Simulation summary

r²SCAN gives a (001) slab of orthorhombic In5Th3 in Cmcm (top layer In, then 2 Th and, on the other side, top layer ThIn3, then In) an average surface formation energy of 1.22 J/m2 and a half the trace of the mean surface stress tensor (tensile positive) of 1.8 N/m.
r²SCAN predicts that a (101) slab of tetragonal RhSrGe3 in I4mm (top layer Sr, then Ge and Rh and, on the other side, top layer Ge, then Ge and Rh) has an average surface formation energy of 1.04 J/m2 and a half the trace of the mean surface stress tensor (tensile positive) of 1.3 N/m.
r²SCAN gives a (110) slab of orthorhombic Ti2Mg2BaO7 in Imm2 (top layer a half-occupied layer of Ba, then O) an average surface formation energy of 1.00 J/m2, an energy of occupied surface states above the valence band maximum of 0.12 eV and a half the trace of the mean surface stress tensor (tensile positive) of 2.4 N/m.
r²SCAN gives a (001) slab of orthorhombic MnZrSi2 in Immm (top layer Si, then Si and 4 Mn and, on the other side, top layer ZrSi2, then 2 Zr) an average surface formation energy of 1.98 J/m2 and a half the trace of the mean surface stress tensor (tensile positive) of 1.0 N/m.
r²SCAN gives a (010) slab of orthorhombic WY3B7 in Cmcm (top layer 2 B, then 2 Y and, on the other side, top layer 2 B, then Y) an average surface formation energy of 1.92 J/m2 and a half the trace of the mean surface stress tensor (tensile positive) of 2.9 N/m.
r²SCAN predicts that the (100) surface of Ba2GaSn3 in Cm (ending in half a plane of Ba over Ba and Ga and, on the other side, ending in half a plane of Ba over Sn) has an average surface formation energy of 0.72 J/m2 and a half the trace of the mean surface stress tensor (tensile positive) of 0.2 N/m.
r2SCAN+rVV10 predicts that a (0001) slab of rhombohedral SiP2Se6 in R3 (top layer 3 Se, then P) has an average surface formation energy of 0.15 J/m2, a cleavage energy per unit area of 18.3 meV/Å^2 and a half the trace of the mean surface stress tensor (tensile positive) of -0.1 N/m.
r²SCAN predicts that a (0001) slab of hexagonal FeHfGe in P-62m (top layer Hf3Ge, then Fe3Ge2 and, on the other side, top layer Fe3Ge2, then Hf3Ge) has an average surface formation energy of 2.18 J/m2 and a half the trace of the mean surface stress tensor (tensile positive) of 1.4 N/m.
r²SCAN gives a (01-12) slab of rhombohedral PdFeNi2O6 in R3 (top layer 2 O, then NiPd and, on the other side, top layer 2 O, then NiFe) an average surface formation energy of 1.08 J/m2 and a half the trace of the mean surface stress tensor (tensile positive) of 1.8 N/m.
r2SCAN+U gives a (01-12) slab of rhombohedral CoAgF3 in R-3c (top layer AgF, then F and, on the other side, top layer F, then Co) an average surface formation energy of 0.58 J/m2 and a half the trace of the mean surface stress tensor (tensile positive) of 0.6 N/m.
r²SCAN gives a (100) slab of tetragonal ZnAg4Sc5 in P4/mmm (top layer 5 Sc, then Ag4Zn and, on the other side, top layer Ag4Zn, then 5 Sc) an average surface formation energy of 1.48 J/m2 and a half the trace of the mean surface stress tensor (tensile positive) of 1.3 N/m.
r²SCAN predicts that a (001) slab of tetragonal ordered Mg1.5Zn0.5In in P4/mmm (top layer Mg, then In and, on the other side, top layer In, then Mg) has an average surface formation energy of 0.77 J/m2 and a half the trace of the mean surface stress tensor (tensile positive) of 0.7 N/m.